HfTaC2 (P4/mmm) by PET-OMAD-S (machine-learned potential) -> unit cell volume 46.00 Å³, number of formula units Z 1
RhC6N6H3 (P-31m) by PET-OMat-S (machine-learned potential) -> unit cell volume (Z = 1) 223.3 Å³
Li2ZnGe (F-43m) by DFT-r2SCAN -> unit cell volume 228.8 Å³, number of formula units Z 4
tetragonal ordered Pt2CuIn0.5Ga0.5 (I4/mmm, no. 139) by DFT-HSE06 -> unit cell volume (16 atoms) 236.8 Å³, volume per atom 14.80 Å³
cubic As2Mg3 (Pn-3m, no. 224) by PBE+D3 -> unit cell volume 231.3 Å³, number of atoms in the cell 10
hexagonal Ir6NbW (P-6m2, no. 187) by DFT (LDA) -> unit cell volume (Z = 1) 114.7 Å³, volume per atom 14.34 Å³
monoclinic AsGa4In6P5Sb4 (C2, no. 5) by DFT-r2SCAN -> unit cell volume 1087 Å³, number of formula units Z 2
rhombohedral Nb3Ru2V3 (R3m, no. 160) by PET-OMat-S (machine-learned potential) -> unit cell volume (hexagonal axes, 24 atoms) 367.1 Å³
orthorhombic AlPdPt2 (Fmmm, no. 69) by SOGGA -> unit cell volume 456.9 Å³, number of formula units Z 8
BaNd2CoO5 (Immm) by DFT-r2SCAN -> unit cell volume 268.6 Å³, number of formula units Z 2
ScZr5Au6 (Cm) by DFT-r2SCAN -> unit cell volume 474.2 Å³, number of atoms in the cell 24
tetragonal CuO4Pt2 (P42/mmc, no. 131) by DFT-r2SCAN -> unit cell volume 165.2 Å³, number of formula units Z 2
tetragonal Al2AuCaGa (I4mm, no. 107) by PET-OMat-S (machine-learned potential) -> unit cell volume (10 atoms) 201.1 Å³
tetragonal Gd3HfO (P-4m2, no. 115) by DFT-HSE06 (remark: doubtful: the cells may be in different spin or electronic states, so their differences needn't come from the stated change) -> unit cell volume (Z = 1) 118.8 Å³, volume per atom 23.75 Å³
hexagonal AgTe2Ti6 (P-62m, no. 189) by SCAN -> unit cell volume 163.4 Å³, number of atoms in the cell 9, volume per atom 18.15 Å³
γ-CuTi (P4/nmm, no. 129) by SevenNet-l3i5 (machine-learned potential) -> unit cell volume 57.53 Å³, number of atoms in the cell 4
monoclinic AgHfO5P (C2/c, no. 15) by MACE-MPA-0 (machine-learned potential) -> unit cell volume (32 atoms) 437.8 Å³
rhombohedral KNbO3 (R-3, no. 148) by SevenNet-0 (machine-learned potential) -> unit cell volume (hexagonal axes) 476.7 Å³, number of atoms in the cell 30
Cu (Fm-3m) by PET-MAD-S 1.6 (machine-learned potential) -> unit cell volume (4 atoms) 45.85 Å³
ScHfZnIn (P4mm) by MS0 -> unit cell volume 78.63 Å³, number of atoms in the cell 4, volume per atom 19.66 Å³
rhombohedral B3FeRu2 (R32, no. 155) by PET-OMat-S (machine-learned potential) -> unit cell volume (hexagonal axes, 18 atoms) 171.8 Å³
CoNiCuGa (F-43m) by MACE-MPA-0 (machine-learned potential) -> unit cell volume 188.5 Å³, number of atoms in the cell 16, volume per atom 11.78 Å³
monoclinic Li2Na2O4Ta (C2/m, no. 12) by DFT-PBEsol -> unit cell volume 210.5 Å³, number of atoms in the cell 18
monoclinic AcGaLi2SSe3 (Cm, no. 8) by DFT-HSE06 -> unit cell volume 369.6 Å³, number of atoms in the cell 16
Mn2Au2Te (Cmcm) by r2SCAN+rVV10 -> unit cell volume 423.8 Å³, number of formula units Z 4
HfRuNiSi2 (I-4m2) by DFT-PBE -> unit cell volume 145.2 Å³, number of atoms in the cell 10, volume per atom 14.52 Å³
monoclinic Ba2Pd6Sb (C2/m, no. 12) by DFT-r2SCAN -> unit cell volume 384.5 Å³, number of atoms in the cell 18, volume per atom 21.36 Å³
Si3GeC4 (P3m1) by DFT-r2SCAN -> unit cell volume 85.75 Å³, number of atoms in the cell 8
hexagonal NW (P-6m2, no. 187) by DFT-PBE -> unit cell volume 20.65 Å³, number of atoms in the cell 2
Y2Re4SiGeC2 (Amm2) by DFT-r2SCAN -> unit cell volume (20 atoms) 316.2 Å³, volume per atom 15.81 Å³
tetragonal Rh3Sn4 (I41/a, no. 88) by DFT-r2SCAN -> unit cell volume (Z = 4) 551.6 Å³, volume per atom 19.70 Å³
ZrTiSi2 (Pmn21) by DFT-PBE -> unit cell volume 130.8 Å³, number of atoms in the cell 8, volume per atom 16.35 Å³